First-principles data

Within r2SCAN meta-GGA, ScPdSi2 (space group Cmcm) is found to have a real part of the relative permittivity at 633 nm of 1.1 and an imaginary part of the dielectric function at 633 nm of 17.
ordered RuSn0.5Ge0.5 (space group P4/mmm) was studied in r2SCAN meta-GGA, where its real part of the relative permittivity at 633 nm equals 6.8 and its imaginary part of the dielectric function at 633 nm equals 19.
Within r2SCAN meta-GGA, Ca2AgSn8 (space group P4/mmm) is found to have a real part of the relative permittivity at 633 nm of -26 and an imaginary part of the dielectric function at 633 nm of 18.
NiPtCu (space group I4mm) was studied in r2SCAN meta-GGA, where its real part of the relative permittivity at 633 nm equals -13 and its imaginary part of the dielectric function at 633 nm equals 23.
Hf4Ni3Ir (space group Pmm2) was studied in r2SCAN meta-GGA, where its real part of the relative permittivity at 633 nm equals -2.8 and its imaginary part of the dielectric function at 633 nm equals 20.
Within r2SCAN meta-GGA, Y2RuRhZn (space group Imm2) is found to have a real part of the relative permittivity at 633 nm of 0.02 and an imaginary part of the dielectric function at 633 nm of 17.
Mg2In3Sn3 (space group Pmmm) was studied in r2SCAN meta-GGA, where its real part of the relative permittivity at 633 nm equals -32 and its imaginary part of the dielectric function at 633 nm equals 22.
Ca2Au5Ga3 (space group P-4m2) was studied in r2SCAN meta-GGA, where its real part of the relative permittivity at 633 nm equals -6.6 and its imaginary part of the dielectric function at 633 nm equals 13.
Within r2SCAN meta-GGA, BaCu4Se4 (space group I4/m) is found to have a real part of the relative permittivity at 633 nm of 4.7 and an imaginary part of the dielectric function at 633 nm of 1.1.
Within r2SCAN meta-GGA, TiAu6Al2 (space group Fmmm) is found to have a real part of the relative permittivity at 633 nm of 2.7 and an imaginary part of the dielectric function at 633 nm of 28.
MgSnBi2 (space group I-42d) was studied in r2SCAN+rVV10, where its real part of the relative permittivity at 633 nm equals 8.7 and its imaginary part of the dielectric function at 633 nm equals 8.9.
Within r2SCAN meta-GGA, CoAuSn4 (space group P4/mmm) is found to have a real part of the relative permittivity at 633 nm of -0.42 and an imaginary part of the dielectric function at 633 nm of 28.
Within r2SCAN meta-GGA, Ra5Al5Pb (space group P-6m2) is found to have a real part of the relative permittivity at 633 nm of 1.6 and an imaginary part of the dielectric function at 633 nm of 24.
Within r2SCAN meta-GGA, HfNb5 (space group Cmmm) is found to have a real part of the relative permittivity at 633 nm of -6.7 and an imaginary part of the dielectric function at 633 nm of 14.
Within r2SCAN meta-GGA, LuPdGa (space group Pnma) is found to have a real part of the relative permittivity at 633 nm of -6.5 and an imaginary part of the dielectric function at 633 nm of 16.
Within r2SCAN meta-GGA, Nb6RhPt5 (space group Immm) is found to have a real part of the relative permittivity at 633 nm of -7.6 and an imaginary part of the dielectric function at 633 nm of 36.
Sr3La3ScSe8 (space group R-3m) was studied in r2SCAN+rVV10, where its real part of the relative permittivity at 633 nm equals 3.7 and its imaginary part of the dielectric function at 633 nm equals 1.4.
Within r2SCAN meta-GGA, YCuSbO (space group P4/nmm) is found to have a real part of the relative permittivity at 633 nm of 2.1 and an imaginary part of the dielectric function at 633 nm of 2.0.
CaYAgAl (space group F-43m) was studied in r2SCAN meta-GGA, where its real part of the relative permittivity at 633 nm equals -1.4 and its imaginary part of the dielectric function at 633 nm equals 11.
FeCo3 (space group P4/nmm) was studied in r2SCAN meta-GGA, where its real part of the relative permittivity at 633 nm equals -3.0 and its imaginary part of the dielectric function at 633 nm equals 14.
Within r2SCAN meta-GGA, BaPt2In5 (space group Immm) is found to have a real part of the relative permittivity at 633 nm of -11 and an imaginary part of the dielectric function at 633 nm of 20.
Li3TbBi2 (space group P-3m1) was studied in r2SCAN meta-GGA, where its real part of the relative permittivity at 633 nm equals 10 and its imaginary part of the dielectric function at 633 nm equals 17.
Within r2SCAN meta-GGA, Sc6IrAg5 (space group Cmmm) is found to have a real part of the relative permittivity at 633 nm of -3.5 and an imaginary part of the dielectric function at 633 nm of 8.6.
Within r2SCAN+rVV10, Sr2Ca4Sb3F2 (space group I4/mmm) is found to have a real part of the relative permittivity at 633 nm of 6.5 and an imaginary part of the dielectric function at 633 nm of 1.2.
Within r2SCAN meta-GGA, PtCu3Au4 (space group C2/m) is found to have a real part of the relative permittivity at 633 nm of -10 and an imaginary part of the dielectric function at 633 nm of 15.
Within r2SCAN meta-GGA, Sr2AuGa3Al4 (space group P-4m2) is found to have a real part of the relative permittivity at 633 nm of 8.1 and an imaginary part of the dielectric function at 633 nm of 26.
Ti2V3Co (space group R-3m) was studied in r2SCAN meta-GGA, where its real part of the relative permittivity at 633 nm equals -8.7 and its imaginary part of the dielectric function at 633 nm equals 29.
Ca3Ru4Sn4 (space group I-43m) was studied in r2SCAN meta-GGA, where its real part of the relative permittivity at 633 nm equals -1.0 and its imaginary part of the dielectric function at 633 nm equals 14.
Sr2Bi3 (space group Pnna) was studied in r2SCAN+rVV10, where its real part of the relative permittivity at 633 nm equals -0.33 and its imaginary part of the dielectric function at 633 nm equals 16.
Within r2SCAN meta-GGA, Ti6ZnSb2 (space group P-62m) is found to have a real part of the relative permittivity at 633 nm of -1.5 and an imaginary part of the dielectric function at 633 nm of 20.
Within r2SCAN meta-GGA, LaSc2S3 (space group P-3m1) is found to have a real part of the relative permittivity at 633 nm of -4.8 and an imaginary part of the dielectric function at 633 nm of 1.9.
Zn13In (space group Fm-3c) was studied in r2SCAN meta-GGA, where its real part of the relative permittivity at 633 nm equals -32 and its imaginary part of the dielectric function at 633 nm equals 46.